First-principles data

With r2SCAN+rVV10 with HSE06 band edges, we obtain for P4/mmm TiAl(001) on Ia-3 Lu2O3(100) (remark: this method failed a lab check: a barrier's change between two metals on one substrate) a Schottky barrier height for electrons of 2.15 eV and a Schottky barrier height for holes of 3.56 eV.